{"compound": "Os", "space_group": "P63/mmc", "method": "DFT-r2SCAN", "unit cell volume [Å³]": 28.02, "number of atoms in the cell": 2, "volume per atom [Å³]": 14.01}
{"compound": "GaInY6N8", "space_group": "C2/m", "method": "DFT (LDA)", "cell volume V [Å³]": 421.3, "number of formula units Z": 2}
{"compound": "cubic Al3Ti", "method": "DFT-PBEsol", "cell volume V [Å³]": 61.56, "number of atoms in the cell": 4, "volume per atom [Å³]": 15.39}
{"compound": "WV4C4N", "space_group": "R-3m", "method": "DFT (LDA)", "cell volume V (hexagonal axes) [Å³]": 267.1, "number of atoms in the cell": 30, "volume per atom [Å³]": 8.902}
{"compound": "Fe2Ga5Si", "space_group": "Pnnm", "method": "DFT-r2SCAN", "volume of the conventional unit cell (Z = 2) [Å³]": 244.2}
{"compound": "YLa2O2", "space_group": "I4/mmm", "method": "DFT (LDA)", "unit cell volume (10 atoms) [Å³]": 268.2, "volume per atom [Å³]": 26.82}
{"compound": "KCuTiSe3", "space_group": "P21/m", "method": "DFT-r2SCAN", "volume of the conventional unit cell (Z = 2) [Å³]": 281.4}
{"compound": "ZrZnAgCuSe4", "space_group": "C2", "method": "AM05", "unit cell volume (Z = 2) [Å³]": 384.1}
{"compound": "Ti3B", "space_group": "Pnma", "method": "DFT-r2SCAN", "unit-cell volume [Å³]": 226.2, "number of formula units Z": 4}
{"compound": "Sn2Na", "space_group": "I4/mmm", "method": "PBE+D3", "cell volume (6 atoms) [Å³]": 162.6, "volume per atom [Å³]": 27.09}
{"compound": "CuPt-ordered Ga2AsSb", "method": "DFT-PBE", "unit cell volume (hexagonal axes) [Å³]": 323.6, "number of formula units Z": 3}
{"compound": "Mn11KO17", "space_group": "R3m", "method": "PBE+U", "cell volume (hexagonal axes) [Å³]": 1172, "number of atoms in the cell": 87}
{"compound": "GaY2N3", "space_group": "P3m1", "method": "PET-OMAD-S (machine-learned potential)", "volume of the conventional unit cell [Å³]": 94.35, "number of formula units Z": 1, "volume per atom [Å³]": 15.72}
{"compound": "Ru5CoAl6", "space_group": "Cmmm", "method": "PET-OMat-S (machine-learned potential)", "unit cell volume (Z = 2) [Å³]": 318.8}
{"compound": "Rh6Ti2H", "space_group": "Fm-3m", "method": "DFT-r2SCAN", "unit cell volume [Å³]": 455.0, "number of atoms in the cell": 36}
{"compound": "Ge3Si3N8", "space_group": "C2", "method": "PET-MAD-S 1.6 (machine-learned potential)", "volume of the conventional unit cell [Å³]": 289.6, "number of formula units Z": 2, "volume per atom [Å³]": 10.34}
{"compound": "Mo3WSeTe7", "space_group": "P3m1", "method": "DFT (LDA)", "unit-cell volume [Å³]": 282.4, "number of formula units Z": 1}
{"compound": "Zn2PdMg3", "space_group": "P4/mmm", "method": "PET-MAD-S 1.6 (machine-learned potential)", "volume of the conventional unit cell [Å³]": 100.1, "number of formula units Z": 1}
{"compound": "ordered Cd0.5Zn0.5S", "space_group": "P3m1", "method": "DFT-PBEsol", "cell volume [Å³]": 87.72, "number of atoms in the cell": 4}
{"compound": "Y2Co3RhB4C2", "space_group": "C222", "method": "DFT-PBEsol", "cell volume [Å³]": 259.8, "number of atoms in the cell": 24, "volume per atom [Å³]": 10.82}
{"compound": "ordered CdS0.25Se0.75", "space_group": "R3m", "method": "DFT-r2SCAN", "cell volume V (hexagonal axes, 24 atoms) [Å³]": 670.9}
{"compound": "Zr2YLa2Si4", "space_group": "Pc", "method": "DFT-r2SCAN", "unit cell volume [Å³]": 412.7, "number of formula units Z": 2}
{"compound": "Zn3Cd2I8", "space_group": "P21/m", "method": "r2SCAN+rVV10", "unit-cell volume (Z = 2) [Å³]": 944.3, "volume per atom [Å³]": 36.32}
{"compound": "MgZn2SSe2", "space_group": "I-4m2", "method": "DFT-PBEsol", "unit cell volume [Å³]": 268.5, "number of formula units Z": 2}